Q: What does PBEsol+DMFT give for WPd4 in I4/m, no. 87?
A: The electronic heat capacity coefficient γ is 9.725 mJ/(mol K²).

Q: What does harmonic phonons (r2SCAN+U+rVV10, with PBEsol+U's Born charges) give for CoTeO3 in R-3, no. 148?
A: The ratio of the lowest phonon gap's upper edge to its lower (1 if there is no gap) by r2SCAN+U is 1.08, the zero-point energy by r2SCAN+U is 61.5 meV per atom, the vibrational entropy at 298 K by r2SCAN+U is 112.0 J/(mol K) and the harmonic heat capacity at 298 K by r2SCAN+U is 98.0 J/(mol K).

Q: What does r²SCAN give for ScHfInAl in P4mm, no. 99?
A: The energy above hull is 96 meV/atom, the cohesive energy is 4.51 eV/atom, the states at Fermi level is 0.67 per eV per atom, the unenhanced Sommerfeld coefficient is 6.28 mJ/(mol K²), the density is 7.46 g/cm³ and the formation energy with spin-orbit coupling is -0.420 eV/atom.

Task: estimate the r2SCAN+U result for DyVO3 in Pnma.
Answer: isochoric heat capacity (50 K) 13.5 J/(mol K), isochoric heat capacity (100 K) 36.0 J/(mol K), isochoric heat capacity (200 K) 75.0 J/(mol K), isochoric heat capacity (298 K) 96.0 J/(mol K), isochoric heat capacity (600 K) 116.0 J/(mol K) and isochoric heat capacity (1000 K) 121.5 J/(mol K)

Task: estimate the r²SCAN result for RuRh2Pt9 in P4/mmm, no. 123.
Answer: energy above hull 24 meV/atom, cohesive energy 5.69 eV/atom, states at Fermi level 1.50 per eV per atom, unenhanced Sommerfeld coefficient 42.4 mJ/(mol K²), density 19.09 g/cm³ and formation energy with spin-orbit coupling -0.001 eV/atom

Q: What does PBEsol+DMFT give for a (101) thin film of VCr4Al (ca. 8 Å thick, outermost chromium exchanged for tungsten)?
A: The electronic heat capacity coefficient γ is 15.234 mJ/(mol K²).

Q: What does r2SCAN+rVV10 give for KSrBiCl6 in P-31c, no. 163?
A: The isochoric heat capacity (50 K) is 100.8 J/(mol K), the isochoric heat capacity (100 K) is 166.5 J/(mol K), the isochoric heat capacity (200 K) is 206.1 J/(mol K), the isochoric heat capacity (298 K) is 216.0 J/(mol K), the isochoric heat capacity (600 K) is 222.3 J/(mol K) and the isochoric heat capacity (1000 K) is 224.1 J/(mol K).

Task: estimate the PET-MAD, harmonic, on a structure that the potential relaxed and DFT didn't result for BaLa2Ga2As4 in Pc, no. 7.
Answer: ratio of the lowest phonon gap's upper edge to its lower (1 if there is no gap) by a learned potential 1.08, zero-point energy by a learned potential 23.7 meV per atom and vibrational entropy at 298 K by a learned potential 360.0 J/(mol K)